Simulation summary

With DFT (r2SCAN), we obtain for SrIrO₄ (Pbcm, No. 57) a vibrational free energy F_vib at T = 50 K of 63 meV/atom, a vibrational free energy F_vib at T = 100 K of 61 meV/atom, a vibrational free energy F_vib at T = 200 K of 51 meV/atom, a vibrational free energy F_vib at T = 298 K of 33 meV/atom, a vibrational free energy F_vib at T = 600 K of -59 meV/atom and a vibrational free energy F_vib at T = 1000 K of -236 meV/atom.
Calculations on S vacancy in HgZnS2 (Cm) (site 2a at 0.44 0 0.78) with DD-RSH-CAM yield a (2+/0) transition level above the valence band of 1.14 eV and a (2+/0) transition level below the conduction band of 0.77 eV.
With hybrid DFT (HSE06), we obtain for the (010) surface of LaSi2P6 (Cmc21) (ending in 3 P over LaP3, from the bulk band edges) a conduction band minimum below the vacuum level of 3.83 eV.
With DFT (r2SCAN), we obtain for Mg₃InSn₄ (P4/mmm, No. 123) a plasma frequency of 8.02 eV, a Fermi-surface rms average of vF of 12.0 ×10⁵ m/s, a ρ0λ product of 9.78 ×10⁻¹⁶ Ω m², a minimum plasma frequency of 6.66 eV, a highest plasma frequency ωp in any direction of 8.62 eV and a best-axis ρλ of 8.78 ×10⁻¹⁶ Ω m².
Calculations on ZrTaMn4 (R3m) with r²SCAN with spin–orbit coupling yield a spin-only saturation magnetization μ₀M_s of 0.58 T.
Calculations on Tb2Cr2C3 (C2/m) with DFT (r2SCAN) yield a Tb 5d orbital occupancy per atom of 2.0, a Cr 3d orbital occupancy per atom of 5.0, a mean energy of the filled chromium 3d states measured from the Fermi level of -2.75 eV, a C 2p orbital occupancy per atom of 3.2 and a mean energy of the filled carbon 2p states measured from the Fermi level of -3.57 eV.
With DFT (r2SCAN), we obtain for ordered W₀.₅Mo₀.₅ (Amm2, No. 38) a unit-cell edge length a of 4.474 angstrom, a length of lattice vector b of 4.461 angstrom, a unit-cell parameter c of 9.483 angstrom, a crystallographic density Dx of 14.73 g cm⁻³, a mean nearest-neighbour (NN) spacing of 2.733 angstrom and a shortest interatomic contact of 2.733 angstrom.
With DFT-PBEsol, we obtain for Sn₂Ge₂SSe₃ (R3m, No. 160) (remark: doubtful: it relaxed to a cell whose proportions differ from the given one's by over 8%) a frequency of the lowest Γ-point optical mode (negative values denote imaginary frequencies) of 29.10 cm-1.
With DFT (r2SCAN), we obtain for Sc₂HfAgN (P4/mmm, No. 123) an incompressibility of 133 GPa.
Calculations on Ba3PbTa2O9 (P-3m1) with DFT (r2SCAN) yield a Bader partial charge averaged over Ba sites of 1.61 e, a Bader partial charge averaged over Pb sites of 1.40 e, a Bader partial charge averaged over Ta sites of 2.94 e and a Bader partial charge averaged over O sites of -1.35 e.
Calculations on an arsenic substitutional on tellurium (As_Te) in BiSiTe₃ (P3̄1m, No. 162) with hybrid DFT (HSE06) yield a (0/-) acceptor level above the valence band of 0.02 eV and a (0/-) acceptor level below the conduction band of 1.16 eV.
With DFT (r2SCAN), we obtain for Mg₂Pd₅Sb₂ (P4/mmm, No. 123) a principal component of the electric field gradient at the antimony site of 13.8 ×10²¹ V/m², a ηQ(Sb) of 0.00, an absolute value of the nuclear quadrupole coupling constant of antimony of 181 MHz and a highest pure quadrupole resonance frequency of antimony of 54.3 MHz.